DFT results

crystal & symmetry & method & remark & result \\
\hline
EuBi$_{3}$ & #123 & WC & - & magnetic moment 0.00 μB/formula unit \\
ReSb$_{5}$O$_{12}$(SO$_{4}$)$_{4}$ & #146 & r2SCAN+rVV10 & - & total magnetization per formula unit 0.00 μB \\
InAl(BO$_{3}$)$_{2}$ & #148 & HSE06 & - & magnetic moment per formula unit 0.00 μB \\
ZrRuCoGe & #216 & r2SCAN & another spin order may be lower & magnetic moment per formula unit 1.00 μB \\